r2SCAN with HSE06 band edges gives Br on Se's site in Na2PtSe2 [Cmc21] (site 4a at 0 0.22 0.5) a ZPL energy for hole capture by the 0 charge state of 1.03 eV, a lattice reorganization energy λ (h⁺ capture, initial q = 0) of 0.54 eV, a mean phonon energy ħω for hole capture at q = 0 of 17 meV, a lower limit of the Huang-Rhys parameter for hole capture at q = 0 of 31.9, a classical hole capture barrier from the configuration coordinate diagram (initial charge 0) of 0.11 eV and a vertical emission energy for radiative hole capture by the 0 state of 0.49 eV.
r2SCAN with HSE06 band edges predicts that O-site C in zircon-type scandium orthophosphate (remark: further charges may be stable) has a ZPL energy for hole capture by the -1 charge state of 3.66 eV, a lattice reorganization energy λ (h⁺ capture, initial q = -1) of 1.01 eV, a mean phonon energy ħω for hole capture at q = -1 of 84 meV, a lower limit of the Huang-Rhys parameter for hole capture at q = -1 of 12.1, a classical hole capture barrier from the configuration coordinate diagram (initial charge -1) of 1.74 eV and a vertical emission energy for radiative hole capture by the -1 state of 2.65 eV.
r2SCAN with HSE06 band edges gives a Cu interstitial in low quartz (silicon dioxide) a ZPL energy for hole capture by the -1 charge state of 5.81 eV, a lattice reorganization energy λ (h⁺ capture, initial q = -1) of 1.32 eV, a mean phonon energy ħω for hole capture at q = -1 of 71 meV, a lower limit of the Huang-Rhys parameter for hole capture at q = -1 of 18.6, a classical hole capture barrier from the configuration coordinate diagram (initial charge -1) of 3.80 eV and a vertical emission energy for radiative hole capture by the -1 state of 4.48 eV.
r2SCAN with HSE06 band edges predicts that the Nb vacancy in baddeleyite-type niobium oxynitride [No. 14] has a ZPL energy for hole capture by the +2 charge state of 1.72 eV, a lattice reorganization energy λ (h⁺ capture, initial q = +2) of 1.36 eV, a mean phonon energy ħω for hole capture at q = +2 of 45 meV and a classical hole capture barrier from the configuration coordinate diagram (initial charge +2) of 0.02 eV.